DFT results

Task: estimate the DFT-r2SCAN result for SrNb2O6 in P21/c.
Answer: rms displacement of Sr along the a axis at 298 K 0.072 Å, b-axis RMS displacement of Sr at 298 K 0.074 Å, r.m.s. amplitude of thermal vibration of Sr along the c-axis at T = 298 K 0.098 Å, rms displacement of Nb along the a axis at 298 K 0.062 Å, b-axis RMS displacement of Nb at 298 K 0.063 Å and r.m.s. amplitude of thermal vibration of Nb along the c-axis at T = 298 K 0.061 Å

Task: estimate the r2SCAN+rVV10 result for InMgSb in Pnma.
Answer: rms displacement of Mg along the a axis at 298 K 0.141 Å, b-axis RMS displacement of Mg at 298 K 0.135 Å, r.m.s. amplitude of thermal vibration of Mg along the c-axis at T = 298 K 0.152 Å, rms displacement of In along the a axis at 298 K 0.162 Å, b-axis RMS displacement of In at 298 K 0.188 Å and r.m.s. amplitude of thermal vibration of In along the c-axis at T = 298 K 0.167 Å

Q: What does DFT-r2SCAN give for CsGa3(SeO3)2F6 in P63mc?
A: The r.m.s. amplitude of thermal vibration of O along the c-axis at T = 298 K is 0.105 Å, the u_rms of O perpendicular to c at 298 K is 0.119 Å, the r.m.s. amplitude of thermal vibration of F along the c-axis at T = 298 K is 0.135 Å and the u_rms of F perpendicular to c at 298 K is 0.105 Å.

Q: What does DFT-r2SCAN give for ruarsite (RuAsS)?
A: The rms displacement of Ru along the a axis at 298 K is 0.049 Å, the b-axis RMS displacement of Ru at 298 K is 0.049 Å, the r.m.s. amplitude of thermal vibration of Ru along the c-axis at T = 298 K is 0.049 Å, the rms displacement of As along the a axis at 298 K is 0.058 Å, the b-axis RMS displacement of As at 298 K is 0.056 Å and the r.m.s. amplitude of thermal vibration of As along the c-axis at T = 298 K is 0.059 Å.

Task: estimate the r2SCAN+rVV10 result for LaCuTe2 in P21/c.
Answer: rms displacement of Te along the a axis at 298 K 0.104 Å, b-axis RMS displacement of Te at 298 K 0.093 Å and r.m.s. amplitude of thermal vibration of Te along the c-axis at T = 298 K 0.098 Å

Task: estimate the DFT-r2SCAN result for Fe8N in I4/mmm.
Answer: r.m.s. amplitude of thermal vibration of Fe along the c-axis at T = 298 K 0.069 Å, u_rms of Fe perpendicular to c at 298 K 0.063 Å, r.m.s. amplitude of thermal vibration of N along the c-axis at T = 298 K 0.062 Å and u_rms of N perpendicular to c at 298 K 0.069 Å

Task: estimate the r2SCAN+U result for FeSr2F6 in P21/c.
Answer: rms displacement of F along the a axis at 298 K 0.131 Å, b-axis RMS displacement of F at 298 K 0.116 Å and r.m.s. amplitude of thermal vibration of F along the c-axis at T = 298 K 0.120 Å

Task: estimate the r2SCAN+rVV10 result for Ga2Cs2As2O in C2/m.
Answer: rms displacement of As along the a axis at 298 K 0.093 Å, b-axis RMS displacement of As at 298 K 0.098 Å, r.m.s. amplitude of thermal vibration of As along the c-axis at T = 298 K 0.100 Å, rms displacement of O along the a axis at 298 K 0.083 Å, b-axis RMS displacement of O at 298 K 0.147 Å and r.m.s. amplitude of thermal vibration of O along the c-axis at T = 298 K 0.153 Å

Q: What does DFT-r2SCAN give for PtLaGe2 in Cmcm?
A: The rms displacement of Ge along the a axis at 298 K is 0.105 Å, the b-axis RMS displacement of Ge at 298 K is 0.079 Å and the r.m.s. amplitude of thermal vibration of Ge along the c-axis at T = 298 K is 0.083 Å.

Q: What does DFT-r2SCAN give for BaSrSi in Pnma?
A: The rms displacement of Si along the a axis at 298 K is 0.143 Å, the b-axis RMS displacement of Si at 298 K is 0.133 Å and the r.m.s. amplitude of thermal vibration of Si along the c-axis at T = 298 K is 0.126 Å.

Q: What does r2SCAN+U give for CuNiAuO4 in Imma?
A: The rms displacement of Au along the a axis at 298 K is 0.064 Å, the b-axis RMS displacement of Au at 298 K is 0.058 Å, the r.m.s. amplitude of thermal vibration of Au along the c-axis at T = 298 K is 0.062 Å, the rms displacement of O along the a axis at 298 K is 0.083 Å, the b-axis RMS displacement of O at 298 K is 0.085 Å and the r.m.s. amplitude of thermal vibration of O along the c-axis at T = 298 K is 0.080 Å.

Task: estimate the r2SCAN+rVV10 result for C8H16Ba2O14 in P-1.
Answer: rms displacement of Ba along the a axis at 298 K 0.131 Å, b-axis RMS displacement of Ba at 298 K 0.112 Å, r.m.s. amplitude of thermal vibration of Ba along the c-axis at T = 298 K 0.107 Å, rms displacement of H along the a axis at 298 K 0.216 Å, b-axis RMS displacement of H at 298 K 0.180 Å and r.m.s. amplitude of thermal vibration of H along the c-axis at T = 298 K 0.182 Å

Task: estimate the DFT-r2SCAN result for Sr2In2O5 in C2/m.
Answer: rms displacement of O along the a axis at 298 K 0.089 Å, b-axis RMS displacement of O at 298 K 0.085 Å and r.m.s. amplitude of thermal vibration of O along the c-axis at T = 298 K 0.087 Å

Q: What does DFT-r2SCAN give for RuYSi in Pnma?
A: The rms displacement of Y along the a axis at 298 K is 0.076 Å, the b-axis RMS displacement of Y at 298 K is 0.074 Å, the r.m.s. amplitude of thermal vibration of Y along the c-axis at T = 298 K is 0.074 Å, the rms displacement of Ru along the a axis at 298 K is 0.067 Å, the b-axis RMS displacement of Ru at 298 K is 0.067 Å and the r.m.s. amplitude of thermal vibration of Ru along the c-axis at T = 298 K is 0.074 Å.

Task: estimate the DFT-r2SCAN result for LaMnSbO in P4/nmm.
Answer: r.m.s. amplitude of thermal vibration of La along the c-axis at T = 298 K 0.094 Å, u_rms of La perpendicular to c at 298 K 0.078 Å, r.m.s. amplitude of thermal vibration of Mn along the c-axis at T = 298 K 0.106 Å, u_rms of Mn perpendicular to c at 298 K 0.097 Å, r.m.s. amplitude of thermal vibration of Sb along the c-axis at T = 298 K 0.090 Å and u_rms of Sb perpendicular to c at 298 K 0.096 Å

Q: What does r2SCAN+rVV10 give for Cs4CdSb2Cl12 in R-3m?
A: The r.m.s. amplitude of thermal vibration of Cs along the c-axis at T = 298 K is 0.182 Å, the u_rms of Cs perpendicular to c at 298 K is 0.185 Å, the r.m.s. amplitude of thermal vibration of Cd along the c-axis at T = 298 K is 0.115 Å, the u_rms of Cd perpendicular to c at 298 K is 0.129 Å, the r.m.s. amplitude of thermal vibration of Sb along the c-axis at T = 298 K is 0.124 Å and the u_rms of Sb perpendicular to c at 298 K is 0.132 Å.

Task: estimate the r2SCAN+rVV10 result for KCsSiSeS2 in C2/m.
Answer: rms displacement of S along the a axis at 298 K 0.162 Å, b-axis RMS displacement of S at 298 K 0.140 Å and r.m.s. amplitude of thermal vibration of S along the c-axis at T = 298 K 0.180 Å

Q: What does r2SCAN+rVV10 give for Sc2CaSe4 in P2/m?
A: The rms displacement of Ca along the a axis at 298 K is 0.110 Å, the b-axis RMS displacement of Ca at 298 K is 0.091 Å, the r.m.s. amplitude of thermal vibration of Ca along the c-axis at T = 298 K is 0.090 Å, the rms displacement of Sc along the a axis at 298 K is 0.086 Å, the b-axis RMS displacement of Sc at 298 K is 0.086 Å and the r.m.s. amplitude of thermal vibration of Sc along the c-axis at T = 298 K is 0.096 Å.

Q: What does DFT-r2SCAN give for Ti4Ba2O9F2 in C2/m?
A: The rms displacement of Ba along the a axis at 298 K is 0.088 Å, the b-axis RMS displacement of Ba at 298 K is 0.070 Å, the r.m.s. amplitude of thermal vibration of Ba along the c-axis at T = 298 K is 0.091 Å, the rms displacement of Ti along the a axis at 298 K is 0.066 Å, the b-axis RMS displacement of Ti at 298 K is 0.071 Å and the r.m.s. amplitude of thermal vibration of Ti along the c-axis at T = 298 K is 0.067 Å.

Task: estimate the DFT-r2SCAN result for NiYSi3 in Cmmm.
Answer: rms displacement of Si along the a axis at 298 K 0.083 Å, b-axis RMS displacement of Si at 298 K 0.062 Å and r.m.s. amplitude of thermal vibration of Si along the c-axis at T = 298 K 0.089 Å

Task: estimate the DFT-r2SCAN result for Cu2GaAlSe4 in I-42m.
Answer: r.m.s. amplitude of thermal vibration of Se along the c-axis at T = 298 K 0.092 Å and u_rms of Se perpendicular to c at 298 K 0.096 Å

Q: What does DFT-r2SCAN give for Sr2LaF8 in Immm?
A: The rms displacement of Sr along the a axis at 298 K is 0.089 Å, the b-axis RMS displacement of Sr at 298 K is 0.095 Å, the r.m.s. amplitude of thermal vibration of Sr along the c-axis at T = 298 K is 0.089 Å, the rms displacement of La along the a axis at 298 K is 0.081 Å, the b-axis RMS displacement of La at 298 K is 0.104 Å and the r.m.s. amplitude of thermal vibration of La along the c-axis at T = 298 K is 0.080 Å.

Q: What does DFT-r2SCAN give for AlSr2BaO4F in I4/mcm?
A: The r.m.s. amplitude of thermal vibration of O along the c-axis at T = 298 K is 0.082 Å, the u_rms of O perpendicular to c at 298 K is 0.096 Å, the r.m.s. amplitude of thermal vibration of F along the c-axis at T = 298 K is 0.100 Å and the u_rms of F perpendicular to c at 298 K is 0.090 Å.

Q: What does DFT-r2SCAN give for YHSe in P-6m2?
A: The r.m.s. amplitude of thermal vibration of Y along the c-axis at T = 298 K is 0.068 Å, the u_rms of Y perpendicular to c at 298 K is 0.066 Å, the r.m.s. amplitude of thermal vibration of H along the c-axis at T = 298 K is 0.156 Å, the u_rms of H perpendicular to c at 298 K is 0.131 Å, the r.m.s. amplitude of thermal vibration of Se along the c-axis at T = 298 K is 0.069 Å and the u_rms of Se perpendicular to c at 298 K is 0.073 Å.